First-principles data

compound & space group & system & method & remark & result & measured \\
\hline
monoclinic Ir$_{3}$Ru$_{3}$W$_{2}$ & Pm & - & r²SCAN & - & resistivity–mean free path product along the worst axis 13.4 ×10⁻¹⁶ Ω m² & - \\
hexagonal SnPdCe & P$\bar{6}$2m & - & r²SCAN & - & Ce-projected spin moment magnitude from a calculation with spin-orbit coupling 0.96 μB & - \\
cubic Ir$_{2}$HfMg(331) surface & Fm$\bar{3}$m & - & r²SCAN & - & workfunction 4.2 eV & - \\
tetragonal La$_{5}$GeS$_{4}$ & I4/m & - & r2SCAN+rVV10 & - & unscreened intraband plasma energy 4.22 eV; smallest principal Drude plasma energy ħω_p 4.03 eV; lowest-energy plasmon 11.99 eV; opaque-surface solar absorptance α$_{sol}$ 56 %; luminous transmittance T$_{lum}$ for a 10 nm thin film 60 %; hyperbolic window width 0.00 eV & - \\
orthorhombic AlBiAg$_{2}$S$_{4}$ & Pmn2$_{1}$ & - & r²SCAN & - & high-frequency dielectric constant 6.92; ionic permittivity 6.21; RI 2.63; birefringence 0.377; normal-incidence reflectance below the band gap 0.202; electronic polarizability α$_{e}$ 30.3 Å³ per formula unit & - \\
ilmenite-type ZnGeO3 & R-3 & +3% shear strain between [1-100] and [0001] & r²SCAN & - & calculated bandgap energy 3.1 eV & - \\
IrNi2Pd3 & Amm2 & - & PBEsol+DMFT & - & highest long-lived on-site d-electron moment in the paramagnetic (PM) phase 0.715 μB; largest equal-time local magnetic moment of any d shell 1.064 μB & - \\
orthorhombic Fe$_{4}$Bi$_{2}$O$_{9}$ & Pbam & for T = 600 K & r2SCAN+U & - & median free path of the heat carriers 27 nm; median group speed of heat-conducting phonon modes 2.2 km s⁻¹; κ-weighted median phonon relaxation time 9.0 ps & - \\
CdZn4Se5 & I-4m2 & electrons & HSE06 + spin-orbit coupling & - & (S²σ/τ)_max at T = 300 K 1.4 ×10¹⁰ W/(m K² s); (S²σ/τ)_max at T = 600 K 4.0 ×10¹⁰ W/(m K² s); (S²σ/τ)_max at T = 900 K 7.1 ×10¹⁰ W/(m K² s) & - \\
orthorhombic ordered SiS$_{1.5}$Se$_{0.5}$ & Fmm2 & 12 GPa & HSEsol & - & calculated bandgap energy 0.0 eV & - \\
Ba2CrWO6 & I4/mmm & - & HSE06 & - & calculated minimum direct energy gap 2.23 eV; calculated fundamental gap including spin–orbit effects 1.69 eV & - \\
davanite (K$_2$O$_{15}$Si$_6$Ti) & - & - & r²SCAN & - & average partial charge on potassium by Bader partitioning 0.90 e; average partial charge on titanium by Bader partitioning 2.47 e; average partial charge on silicon by Bader partitioning 3.34 e; average partial charge on oxygen by Bader partitioning -1.62 e & - \\
GeRuO4 & Cmmm & (310) surface & r²SCAN & may be polar & surface energy 1.5 J/m2 & - \\
CaLaAu & P-62m & - & r²SCAN & - & Drude plasma frequency 2.47 eV; RMS Fermi velocity 2.57 ×10⁵ m/s; interconnect figure of merit ρλ 23.1 ×10⁻¹⁶ Ω m²; ω$_{p}$,min 2.23 eV; largest principal plasma frequency 2.89 eV; ρλ product along the best axis 17.4 ×10⁻¹⁶ Ω m² & - \\
Sc4Ta2In3C3 & C2/c & - & r²SCAN & - & D(E$_{F}$) with spin-orbit interaction 0.48 per eV per atom & - \\
tetragonal Si$_{2}$H$_{6}$Se & P4$_{3}$2$_{1}$2 & - & r2SCAN+rVV10 & - & E above hull 0.0 meV atom⁻¹; atomisation energy per atom 3.02 eV atom⁻¹; volumetric mass density 1.85 g/cm³ & - \\
triclinic C$_{23}$H$_{28}$NO$_{3}$P & P1 & - & r2SCAN+rVV10 shifted to the HSE06 gap & - & photon energy at which the direct absorption coefficient reaches 1 μm⁻¹ 4.46 eV; calculated absorption threshold measured from the band-gap energy 0.09 eV; photon energy at which the direct absorption coefficient reaches 10 μm⁻¹ 4.46 eV; coefficient of direct absorption for 589 nm light 0.00 per μm; theoretical maximum power conversion efficiency of a 0.5 μm thick solar cell from direct absorption 0.0 % & - \\
tetragonal CoF$_{2}$ & P4$_{2}$/mnm & - & B3LYP & - & formation energy from the elements -2.6 eV atom⁻¹ & formation enthalpy = -665.3 kJ/mol, or -2.298 eV/atom (rutile) \\
tetragonal Zn$_{4}$Pt$_{5}$Sc & P4/mmm & - & r²SCAN & - & Sc 3d projected DOS at the Fermi level (states/eV per Sc atom) 0.76; Pt 5d projected DOS at the Fermi level (states/eV per Pt atom) 0.21; Zn 3d projected DOS at the Fermi level (states/eV per Zn atom) 0.008 & - \\
cubic YB$_{3}$H$_{12}$ & Fm$\bar{3}$c & zirconium incorporated on the yttrium sublattice (ZrY) & r2SCAN with HSE06 band edges & further charges may be stable & zero-phonon line (ZPL) for hole capture at q = 0 4.16 eV; d$_{FC}$ (hole capture, initial charge state 0) 0.64 eV; avg. phonon energy (h⁺ capture at q = 0) 131 meV; S (Huang–Rhys, lower bound) for h⁺ capture at q = 0 4.9; crossing-point barrier for nonradiative multiphonon hole capture by the center in charge state 0 4.83 eV; E$_{em}$ (radiative h⁺ capture, initial charge 0) 3.52 eV & - \\
triclinic AgLiS$_{4}$O$_{14}$ & P$\bar{1}$ & - & r²SCAN & - & nearest-neighbour S–O distance 1.42 Å; nearest-neighbour Ag–O distance 2.02 Å; nearest-neighbour Li–O distance 2.07 Å & - \\
monoclinic SiO$_{2}$ & C2/m & - & PBEsol & - & average electronic part of the relative permittivity 3.367; mean long-wavelength refractive index 1.835 & SiO2 (amorphous): electronic permittivity = 2.15 (high-frequency dielectric constant); SiO2 (quartz, P3121): refractive index = 1.544 (at 589 nm, birefringent) \\
rhombohedral Ni$_{2}$Sr$_{3}$O$_{6}$ & R$\bar{3}$c & neutral nickel vacancy (VNi), Wyckoff position 6a at (0, 0, 0.25), Ni-rich limit & r2SCAN+U & - & total magnetic moment change ΔM -4 μB & - \\
Zr3S2Se2Te2 & P3m1 & - & TM & - & density of states within about 0.2 eV of the Fermi energy 0.229 states/eV per atom & - \\